Calculated properties

Ag₂Cs₃Br₇ (space group I4/mmm) by r2SCAN+rVV10 -> wavelength at the reflectance minimum 500 nm, reflectivity at the dip wavelength 1 %
Rb2AgPbF6 (space group Fm-3m) by r2SCAN -> wavelength at the reflectance minimum 520 nm, reflectivity at the dip wavelength 0.0 %
Ni₂Mg₃Ca (space group P6/mmm) by r2SCAN -> wavelength at the reflectance minimum 620 nm, reflectivity at the dip wavelength 57 %
PdPtZnGa (space group F-43m) by r2SCAN -> wavelength at the reflectance minimum 390 nm, reflectivity at the dip wavelength 30 %
Y₆C₂PS₃ (space group C2/m) by r2SCAN -> wavelength at the reflectance minimum 390 nm, reflectivity at the dip wavelength 24 %
Cm₂SiAt₂ (space group P-3m1) by r2SCAN+rVV10 -> wavelength at the reflectance minimum 460 nm, reflectivity at the dip wavelength 23 %
Tc₂Sr₂Ge₂N (space group C2/m) by r2SCAN -> wavelength at the reflectance minimum 460 nm, reflectivity at the dip wavelength 42 %
CoFe (space group Cmmm) by r2SCAN -> wavelength at the reflectance minimum 430 nm, reflectivity at the dip wavelength 50 %
vacancy-ordered double perovskite PdRb₂I₆ by r2SCAN+rVV10 -> wavelength at the reflectance minimum 540 nm, reflectivity at the dip wavelength 6 %
InZnBa₃ (space group Cmcm) by r2SCAN+rVV10 -> wavelength at the reflectance minimum 600 nm, reflectivity at the dip wavelength 55 %
SnGa₃Ag₁₂ (space group P4/mmm) by r2SCAN -> wavelength at the reflectance minimum 440 nm, reflectivity at the dip wavelength 53 %
Ca2Fe2C3 (space group C2/m) by r2SCAN -> wavelength at the reflectance minimum 740 nm, reflectivity at the dip wavelength 38 %
NdCo2B2 (space group I4/mmm) by r2SCAN -> wavelength at the reflectance minimum 400 nm, reflectivity at the dip wavelength 34 %
Cu₂LaBaSi₂ (space group P-3m1) by r2SCAN -> wavelength at the reflectance minimum 500 nm, reflectivity at the dip wavelength 26 %
Cu₂Bi₂SrO₄Se₂ (space group I4/mmm) by r2SCAN+rVV10 -> wavelength at the reflectance minimum 430 nm, reflectivity at the dip wavelength 14 %
TlAuS2 (space group P4/mbm) by r2SCAN+rVV10 -> wavelength at the reflectance minimum 480 nm, reflectivity at the dip wavelength 33 %
InAg₅Mg₄ (space group P4/mmm) by r2SCAN -> wavelength at the reflectance minimum 740 nm, reflectivity at the dip wavelength 69 %
InZn₃Sr (space group I4mm) by r2SCAN -> wavelength at the reflectance minimum 420 nm, reflectivity at the dip wavelength 46 %
La₄Sb₃As (space group Cmmm) by r2SCAN+rVV10 -> wavelength at the reflectance minimum 600 nm, reflectivity at the dip wavelength 34 %
Pt₂Sr₂Ba₃ (space group C2/m) by r2SCAN -> wavelength at the reflectance minimum 440 nm, reflectivity at the dip wavelength 26 %
Ir₂VTaCa (space group I-4m2) by r2SCAN -> wavelength at the reflectance minimum 390 nm, reflectivity at the dip wavelength 36 %
YbCo2Si2 (space group I4/mmm) by r2SCAN -> wavelength at the reflectance minimum 480 nm, reflectivity at the dip wavelength 39 %
Pd₃RhSr₂As₄ (space group P-4m2) by r2SCAN -> wavelength at the reflectance minimum 400 nm, reflectivity at the dip wavelength 27 %
In₂RhMg (space group Cmcm) by r2SCAN -> wavelength at the reflectance minimum 500 nm, reflectivity at the dip wavelength 47 %